DFT results

Compound, Symmetry, System, Functional, Remark, Result
SrBe2N2, I4/mcm, Li on Be's site, "r²SCAN, against HSE06's band edges", -, acceptor transition level of the dopant relative to the valence-band maximum 0.99 eV; energy separation between the deepest defect level and the nearest band edge 0.99 eV
Cu3Fe2Ni3, Cmmm, -, PBEsol, doubtful: the cell and its end members may not have kept one structure, "E_mix (ref. Ni3Cu5 and Ni3Fe5, both Cmmm) 57.79 meV per atom"
Sr2YNi2GaO7, Ima2, -, r2SCAN, -, Néel point 129 K; mean-field ordering temperature 205 K; paramagnetic Curie–Weiss temperature -279 K; magnon energy bandwidth 58 meV; highest magnon speed 21 km/s
Ag2CuPO4, P21/m, -, r²SCAN+rVV10, -, ΔHf -1.26 eV/atom
CdNa2O2, I4/mmm, -, PET-OMat-S (machine-learned potential), -, average volume per atom 16.0 Å3/atom
GaInBa2N, P21/m, -, r²SCAN+rVV10, -, electronic density of states at the Fermi level N(EF) 0.39 per eV per atom
ordered Mg0.5Hg0.5Se, P-4m2, +3.6% (001) biaxial strain, WC, -, energy relative to the unstrained structure 7.945 meV per atom; direction-averaged in-plane stress σip (positive for tension) 1.274 GPa
film of LaAlO3(110) (Pm-3m) (distorted by relaxation) on Pt(110) (Fm-3m), -, -, r²SCAN+rVV10, this method missed its lab check, bulk static εzz of the film material (z along the film normal) 29.5; bulk high-frequency dielectric constant of the film material along the film normal 4.48
Al2Fe, Pnma, -, r2SCAN, -, modulus of elasticity in shear 78.2 GPa; modulus of elasticity 191 GPa; Poisson's ratio 0.22; crystallographic density Dx 4.60 g/cm³; bulk modulus −V(∂P/∂V) 114 GPa; universal elastic anisotropy index 0.60
BaSnS3, Pnma, (111) surface, r2SCAN, -, surface energy γ 0.44 J/m^2
PuNiBaS4, P-1, -, r2SCAN, -, Ni spin moment magnitude (with SOC) 1.20 μB; Pu spin moment magnitude (with SOC) 4.03 μB
Cmcm Pd3S(001) on F-43m ZnS(110), -, -, r²SCAN+rVV10, -, shortest interatomic distance across the interface 2.33 angstrom
Cs2NaTlBi2, Ibam, -, r²SCAN+rVV10, -, average electron effective mass 0.68 m0
ordered MgTe0.5Se0.5, P3m1, "interstitial selenium, at the allowed chemical potentials that minimize its formation energy", r²SCAN+rVV10 with HSE06 band edges, -, energy of defect formation with the Fermi level at the gap centre 2.15 eV
Ca4HfTa3N8, R-3m, -, r2SCAN, -, dip position in the reflection spectrum 550 nm; dip reflectance 15 %
InBa2KBr6, R3, -, HSE06, -, computed Eg^dir 4.527 eV; hole effective mass (harmonic mean over directions) 5.474 m0
TiHf2N, Immm, (001) surface, r2SCAN, -, E_vac − EF 3.42 eV
La3UO7, Cmcm, -, r²SCAN+U, -, average electron effective mass 5.10 m0
Zr6AlTe2, P-62m, -, r2SCAN, -, reflectance at 450 nm 43 %; reflectance at 550 nm 55 %; reflectance at 633 nm 62 %; reflectance at 650 nm 62 %
ordered LiSn0.5Si0.5S2, Cm, -, r²SCAN + SOC, -, SOC-induced valence-band spin splitting 4 meV; coefficient α of the SOC-induced valence-band spin splitting 0.17 eV Å; spin-orbit-induced spin splitting in the conduction band 270 meV
BeZnS2, I-42d, -, mBEEF, -, average electron effective mass 0.42 m0
Be4HgTe5, I-4, (120) surface, r²SCAN+rVV10, -, surface ionization potential 5.49 eV
PbTl3Cl5, P41, -, r²SCAN+rVV10 shifted to the HSE06 gap, -, direct optical absorption onset E_onset at 1 μm⁻¹ 4.04 eV; computed E_onset − Eg 0.11 eV; direct optical absorption onset E_onset at 10 μm⁻¹ 4.23 eV; α at 589 nm (direct transitions only) 0.00 per μm; limiting efficiency of a 0.5-micrometre-thick solar cell based on the direct absorption spectrum 0.0 %
Na3Cd4F12, Im-3, -, r2SCAN, -, ε2^inter(3 eV) 0.07; ε2^inter(5 eV) 0.01